Computed values

DFT (r2SCAN) gives the (010) face of Ga2NiSc (space group Cmcm) (terminated by Sc over 2 Ga) a tensile surface stress averaged over directions of 0.5 N/m.
DFT (r2SCAN) predicts that the (100) surface of Hf2CuSb3 (space group P-4m2) (ending in half a plane of HfSb2 over HfCuSb) has a tensile surface stress averaged over directions of -1.5 N/m.
DFT (r2SCAN) gives the (10-10) face of SnIrHf (space group P-62m) (terminated by Hf over Ir) a tensile surface stress averaged over directions of 2.0 N/m.
DFT (r2SCAN) predicts that the (110) face of Cu3Au-type InZr3 (terminated by half a plane of ZrIn over 2 Zr) has a tensile surface stress averaged over directions of 1.8 N/m.
DFT (r2SCAN) predicts that the (010) face of Eu2CuS2O14Te2 (space group P-1) (terminated by O over O and EuSO2Te) has a tensile surface stress averaged over directions of 0.0 N/m.
DFT (r2SCAN) gives the (101) face of IrCo (space group I4_1/amd) (terminated by Co over Ir) a tensile surface stress averaged over directions of 0.2 N/m.
DFT (r2SCAN) predicts that the (0001) face of Mg2BaLi2Si2 (space group R-3m) (terminated by half a plane of Ba over Si) has a tensile surface stress averaged over directions of 0.4 N/m.
DFT (r2SCAN) predicts that the (100) face of Zn3CuNi2 (space group P4/mmm) (terminated by half a plane of Zn over Ni2Cu) has a tensile surface stress averaged over directions of 1.7 N/m.
DFT (r2SCAN) gives the (111) surface of Ru2MnGe (space group Fm-3m) (ending in half a plane of Ge over Ru) a tensile surface stress averaged over directions of 1.2 N/m.
DFT (r2SCAN) predicts that the (010) surface of Cu2CdSnSe3S (space group Cm) (ending in half a plane of Cu2Se2 over CdSnSeS) has a tensile surface stress averaged over directions of 0.1 N/m.
r²SCAN+rVV10 gives the (10-10) face of Bi2Pb2Te5 (space group P-3m1) (terminated by half a plane of Pb2Te over BiTe2) a tensile surface stress averaged over directions of 0.8 N/m.
DFT (r2SCAN) gives the (100) face of Ga2Rh5As (space group Pbam) (terminated by Rh over Rh and Ga) a tensile surface stress averaged over directions of 0.7 N/m.